First-principles data

tetragonal LaPd₆Al (No. 123) by DFT (r2SCAN) → spectral reflectance R(λ) at 450 nm 51 %, spectral reflectance R(λ) at 550 nm 56 %, spectral reflectance R(λ) at 633 nm 57 %, spectral reflectance R(λ) at 650 nm 57 %
rhombohedral Sc₄Ni₂RhAu (No. 166) by DFT (r2SCAN) → spectral reflectance R(λ) at 450 nm 32 %, spectral reflectance R(λ) at 550 nm 36 %, spectral reflectance R(λ) at 633 nm 47 %, spectral reflectance R(λ) at 650 nm 49 %
hexagonal YCo₃Al₂ (No. 191) by DFT (r2SCAN) → spectral reflectance R(λ) at 450 nm 48 %, spectral reflectance R(λ) at 550 nm 53 %, spectral reflectance R(λ) at 633 nm 55 %, spectral reflectance R(λ) at 650 nm 55 %
Ta4NiGa (P4/mcc) by DFT (r2SCAN) → spectral reflectance R(λ) at 450 nm 51 %, spectral reflectance R(λ) at 550 nm 55 %, spectral reflectance R(λ) at 633 nm 57 %, spectral reflectance R(λ) at 650 nm 56 %
monoclinic Sc₆PSe₅ (No. 12) by DFT (r2SCAN) → spectral reflectance R(λ) at 450 nm 13 %, spectral reflectance R(λ) at 550 nm 22 %, spectral reflectance R(λ) at 633 nm 42 %, spectral reflectance R(λ) at 650 nm 45 %
trigonal LaScIr₂Ga₂ (No. 164) by DFT (r2SCAN) → spectral reflectance R(λ) at 450 nm 50 %, spectral reflectance R(λ) at 550 nm 59 %, spectral reflectance R(λ) at 633 nm 58 %, spectral reflectance R(λ) at 650 nm 58 %
orthorhombic La₃Pd₂In₉ (No. 71) by DFT (r2SCAN) → spectral reflectance R(λ) at 450 nm 52 %, spectral reflectance R(λ) at 550 nm 54 %, spectral reflectance R(λ) at 633 nm 61 %, spectral reflectance R(λ) at 650 nm 61 %
orthorhombic Y₂MgCu₂ (No. 65) by DFT (r2SCAN) → spectral reflectance R(λ) at 450 nm 54 %, spectral reflectance R(λ) at 550 nm 57 %, spectral reflectance R(λ) at 633 nm 57 %, spectral reflectance R(λ) at 650 nm 59 %
orthorhombic ScAu₆Zn₅ (No. 65) by DFT (r2SCAN) → spectral reflectance R(λ) at 450 nm 72 %, spectral reflectance R(λ) at 550 nm 74 %, spectral reflectance R(λ) at 633 nm 74 %, spectral reflectance R(λ) at 650 nm 74 %
orthorhombic Yb₂CuGe₆ (No. 38) by DFT (r2SCAN) → spectral reflectance R(λ) at 450 nm 58 %, spectral reflectance R(λ) at 550 nm 60 %, spectral reflectance R(λ) at 633 nm 65 %, spectral reflectance R(λ) at 650 nm 65 %
hexagonal V₄ZnC₂As (No. 187) by DFT (r2SCAN) → spectral reflectance R(λ) at 450 nm 53 %, spectral reflectance R(λ) at 550 nm 55 %, spectral reflectance R(λ) at 633 nm 55 %, spectral reflectance R(λ) at 650 nm 56 %
trigonal Zn₂Al₇ (No. 162) by DFT (r2SCAN) → spectral reflectance R(λ) at 450 nm 89 %, spectral reflectance R(λ) at 550 nm 87 %, spectral reflectance R(λ) at 633 nm 85 %, spectral reflectance R(λ) at 650 nm 85 %